Calculated properties

orthorhombic YNi5Ge3 (Pnma); DFT-r2SCAN; formation energy relative to the convex hull: 0.0 meV atom⁻¹; cohesive energy: 4.86 eV per atom; total DOS at the Fermi energy: 0.45 per eV per atom; bare linear specific-heat coefficient γb: 9.63 mJ/(mol K²); density ρ: 8.10 g/cc
trigonal NbVInC (P-3m1); PBEsol+DMFT; γel: 7.920 mJ/(mol K²)
ZnIn2O4 (Pnma); DFT-r2SCAN; Cv(50 K): 26.6 J/(mol K); Cv(100 K): 63.0 J/(mol K); Cv(200 K): 114.1 J/(mol K); Cv(298 K): 139.3 J/(mol K); Cv(600 K): 163.8 J/(mol K); Cv(1000 K): 170.8 J/(mol K)
tetragonal Ca2CuZn3Ge4 (P-4m2); DFT-r2SCAN; formation energy relative to the convex hull: 38 meV atom⁻¹; cohesive energy: 3.17 eV per atom; total DOS at the Fermi energy: 0.24 per eV per atom; bare linear specific-heat coefficient γb: 5.7 mJ/(mol K²); density ρ: 5.62 g/cc
tetragonal Ag6InSb (P4/mmm); DFT-r2SCAN; formation energy relative to the convex hull: 64 meV atom⁻¹; cohesive energy: 2.77 eV per atom; total DOS at the Fermi energy: 0.25 per eV per atom; bare linear specific-heat coefficient γb: 4.80 mJ/(mol K²); density ρ: 9.73 g/cc; energy of formation including the spin-orbit interaction: 0.003 eV per atom
rhombohedral Mn3CrO6 (R-3); r2SCAN+U; Cv(50 K): 16 J/(mol K); Cv(100 K): 62 J/(mol K); Cv(200 K): 144 J/(mol K); Cv(298 K): 188 J/(mol K); Cv(600 K): 231 J/(mol K); Cv(1000 K): 242 J/(mol K)
NbTe (P-6m2); PBEsol+DMFT; γel: 4.188 mJ/(mol K²)
YPd3 (P63/mmc); DFT-r2SCAN; formation energy relative to the convex hull: 27 meV atom⁻¹; cohesive energy: 4.96 eV per atom; total DOS at the Fermi energy: 0.28 per eV per atom; bare linear specific-heat coefficient γb: 2.60 mJ/(mol K²); density ρ: 9.78 g/cc; vs observed: YPd3 (Pm-3m): Sommerfeld coefficient = 3.48 mJ/(mol K²) (polycrystal, low-temperature specific heat)